1. trigonal CoVOF5 (P31): r²SCAN (remark: another spin order may be lower) net moment per formula unit 3.00 μB
2. L12 CoNi3 (Pm-3m): HSE06 (remark: doubtful) net moment per formula unit 4.09 μB
3. orthorhombic NaSn2Se3 (Immm): r²SCAN+rVV10 net moment per formula unit 0.00 μB
4. cubic CrFeCoAg (F-43m): LDA (remark: another spin order may be lower) net moment per formula unit 4.94 μB
5. tetragonal Fe2CoNi (P4/mmm): LDA net moment per formula unit 7.86 μB
6. tetragonal CoPt (P4/nmm): LDA net moment per formula unit 2.00 μB
7. orthorhombic Ti2AlGe3 (Amm2): r²SCAN+rVV10 net moment per formula unit 0.00 μB
8. trigonal NiPd2 (P-3m1): r²SCAN net moment per formula unit 0.00 μB
9. tetragonal CsCr2S2F (P4/mmm): r²SCAN+rVV10 net moment per formula unit 0.00 μB
10. monoclinic Lu4In2O9 (C2/m): HSE06 net moment per formula unit 0.00 μB
11. triclinic TiNbSbO6 (P-1): r²SCAN net moment per formula unit 0.00 μB
12. orthorhombic YMnNi (Cmcm): r²SCAN net moment per formula unit 3.37 μB